Task: estimate the r2SCAN+rVV10 result for PtSn2Zr2Se10 (space group P3m1, trigonal).
Answer: conventional cell volume 376.2 Å³ and number of formula units Z 1

Q: What does r²SCAN give for Ba8Zn7PtC8O24F16 (space group Pm, monoclinic)?
A: The conventional cell volume (64 atoms) is 811.5 Å³ and the volume per atom is 12.68 Å³.

Q: What does PET-MAD-S 1.6 (machine-learned potential) give for MnP-type iridium monosilicide (space group Pnma, orthorhombic) (remark: doubtful: it relaxed to a cell whose proportions differ from the given one's by over 8%)?
A: The conventional cell volume (8 atoms) is 115.2 Å³.

Task: estimate the r2SCAN+D3 result for orthorhombic perovskite strontium plumbate.
Answer: conventional cell volume (Z = 4) 292.4 Å³